{"formula": "La2Pd4ZnSi3", "sg": "P-4m2, tetragonal", "xc": "r2SCAN meta-GGA", "interband contribution to ε_2 at 0.5 eV": 92, "interband contribution to ε_2 at 0.75 eV": 48, "interband contribution to ε_2 at 1 eV": 25, "interband contribution to ε_2 at 1.25 eV": 17, "interband contribution to ε_2 at 1.5 eV": 16, "interband contribution to ε_2 at 2 eV": 13}
{"formula": "La3Pt4Au2", "sg": "C2/m, monoclinic", "xc": "r2SCAN meta-GGA", "interband contribution to ε_2 at 0.5 eV": 53, "interband contribution to ε_2 at 0.75 eV": 30, "interband contribution to ε_2 at 1 eV": 21, "interband contribution to ε_2 at 1.25 eV": 17, "interband contribution to ε_2 at 1.5 eV": 15, "interband contribution to ε_2 at 2 eV": 17}
{"formula": "Nb2RhIr", "sg": "P4/mmm, tetragonal", "xc": "r2SCAN meta-GGA", "interband contribution to ε_2 at 0.5 eV": 42, "interband contribution to ε_2 at 0.75 eV": 26, "interband contribution to ε_2 at 1 eV": 18, "interband contribution to ε_2 at 1.25 eV": 10, "interband contribution to ε_2 at 1.5 eV": 13, "interband contribution to ε_2 at 2 eV": 30}
{"formula": "SrPtGe", "sg": "P213, cubic", "xc": "r2SCAN meta-GGA", "interband contribution to ε_2 at 0.5 eV": 18, "interband contribution to ε_2 at 0.75 eV": 27, "interband contribution to ε_2 at 1 eV": 27, "interband contribution to ε_2 at 1.25 eV": 22, "interband contribution to ε_2 at 1.5 eV": 17, "interband contribution to ε_2 at 2 eV": 17}
{"formula": "Y2NbIr4Ga3", "sg": "P-4m2, tetragonal", "xc": "r2SCAN meta-GGA", "interband contribution to ε_2 at 0.5 eV": 43, "interband contribution to ε_2 at 0.75 eV": 39, "interband contribution to ε_2 at 1 eV": 29, "interband contribution to ε_2 at 1.25 eV": 23, "interband contribution to ε_2 at 1.5 eV": 26, "interband contribution to ε_2 at 2 eV": 18}
{"formula": "ThNi5", "sg": "P6/mmm", "xc": "r2SCAN meta-GGA", "interband contribution to ε_2 at 0.5 eV": 56, "interband contribution to ε_2 at 0.75 eV": 52, "interband contribution to ε_2 at 1 eV": 54, "interband contribution to ε_2 at 1.25 eV": 45, "interband contribution to ε_2 at 1.5 eV": 38, "interband contribution to ε_2 at 2 eV": 28}
{"formula": "SrC8", "sg": "Fddd", "xc": "r2SCAN meta-GGA", "interband contribution to ε_2 at 3 eV": 0.92, "interband contribution to ε_2 at 5 eV": 3.0}
{"formula": "Ni3Ga2S2", "sg": "R-3m, rhombohedral", "xc": "r2SCAN meta-GGA", "interband contribution to ε_2 at 3 eV": 11, "interband contribution to ε_2 at 5 eV": 6.9}
{"formula": "PdCu3Ga8", "sg": "Pm-3m, cubic", "xc": "r2SCAN meta-GGA", "interband contribution to ε_2 at 0.5 eV": 133, "interband contribution to ε_2 at 0.75 eV": 84, "interband contribution to ε_2 at 1 eV": 32, "interband contribution to ε_2 at 1.25 eV": 18, "interband contribution to ε_2 at 1.5 eV": 15, "interband contribution to ε_2 at 2 eV": 19}
{"formula": "PuTe2", "sg": "P4/nmm", "xc": "r²SCAN+rVV10", "interband contribution to ε_2 at 3 eV": 6.7, "interband contribution to ε_2 at 5 eV": 11}
{"formula": "Ba2Pd6PtSi", "sg": "C2/m", "xc": "r2SCAN meta-GGA", "interband contribution to ε_2 at 3 eV": 12, "interband contribution to ε_2 at 5 eV": 4.8}
{"formula": "Zr4Zn2N", "sg": "Fd-3m, cubic", "xc": "r2SCAN meta-GGA", "interband contribution to ε_2 at 3 eV": 15, "interband contribution to ε_2 at 5 eV": 6.8}
{"formula": "Ti3TaRh2", "sg": "P4/mmm", "xc": "r2SCAN meta-GGA", "interband contribution to ε_2 at 3 eV": 19, "interband contribution to ε_2 at 5 eV": 10}
{"formula": "MoRh5Ga4", "sg": "P4/mmm, tetragonal", "xc": "r2SCAN meta-GGA", "interband contribution to ε_2 at 0.5 eV": 52, "interband contribution to ε_2 at 0.75 eV": 37, "interband contribution to ε_2 at 1 eV": 32, "interband contribution to ε_2 at 1.25 eV": 31, "interband contribution to ε_2 at 1.5 eV": 27, "interband contribution to ε_2 at 2 eV": 21}
{"formula": "Ca2Pt3AgSn4", "sg": "P-4m2, tetragonal", "xc": "r2SCAN meta-GGA", "interband contribution to ε_2 at 3 eV": 6.2, "interband contribution to ε_2 at 5 eV": 6.9}
{"formula": "Th2ZrB6C3", "sg": "P6/mmm", "xc": "r2SCAN meta-GGA", "interband contribution to ε_2 at 0.5 eV": 49, "interband contribution to ε_2 at 0.75 eV": 42, "interband contribution to ε_2 at 1 eV": 42, "interband contribution to ε_2 at 1.25 eV": 30, "interband contribution to ε_2 at 1.5 eV": 17, "interband contribution to ε_2 at 2 eV": 13}